Simulation summary

Formula & Symmetry & System & Method & Remark & Result \\
\hline
TiCoNiZn & No. 119 & - & PBEsol+DMFT & - & max. long-lived d moment (PM state) 0.201 Bohr magnetons; maximum equal-time d-shell moment 1.637 Bohr magnetons; ratio of the quasiparticle effective mass to the band mass 1.335 \\
Ta3NbFe4Co4Ga4 & P-43m & -3% biaxial strain in the (111) plane & PBEsol+DMFT & - & max. long-lived d moment (PM state) 0.514 Bohr magnetons; maximum equal-time d-shell moment 1.719 Bohr magnetons; ratio of the quasiparticle effective mass to the band mass 1.725 \\
TiCo4Cu & F-43m & - & PBEsol+DMFT & - & max. long-lived d moment (PM state) 0.534 Bohr magnetons; maximum equal-time d-shell moment 1.626 Bohr magnetons; ratio of the quasiparticle effective mass to the band mass 1.884 \\
RhPtNi$_2$ & No. 119 & (1 0 0) face, 5.5 Å film & PBEsol+DMFT & - & max. long-lived d moment (PM state) 0.549 Bohr magnetons; maximum equal-time d-shell moment 1.290 Bohr magnetons; ratio of the quasiparticle effective mass to the band mass 2.050 \\
La$_2$TiNbGe$_2$ & No. 115 & +2% biaxial strain in the (001) plane, other dimensions held & PBEsol+DMFT & - & max. long-lived d moment (PM state) 0.231 Bohr magnetons; maximum equal-time d-shell moment 1.768 Bohr magnetons; ratio of the quasiparticle effective mass to the band mass 1.091 \\
pseudolyonsite (Cu$_3$V$_2$O$_8$) & - & sulfur-on-oxygen substitution (site 1 of 4), 1 in 16 & PBEsol+DMFT & not the ground state & max. long-lived d moment (PM state) 0.912 Bohr magnetons; maximum equal-time d-shell moment 0.982 Bohr magnetons \\
wurtzite InP & P63mc & Mn substituting for In, 1 in 18 & PBEsol+DMFT & - & max. long-lived d moment (PM state) 4.387 Bohr magnetons; maximum equal-time d-shell moment 4.469 Bohr magnetons \\
SrBiFeSnO$_6$ & No. 146 & on the lattice of SrBiFeTiO6 & PBEsol+DMFT & - & max. long-lived d moment (PM state) 4.688 Bohr magnetons; maximum equal-time d-shell moment 4.717 Bohr magnetons \\